| Formula | Space group | System | Theory | Result |
|---|---|---|---|---|
| AuCTi$_{2}$ | P$\bar{3}$m1 | - | r2SCAN | formation energy per atom -0.7 eV per atom |
| Sb8Se5STe6 | Cm | +1.5% uniaxial strain along [100] | HSE06+D3(BJ) | calculated E$_{gap}$ 0.7 eV |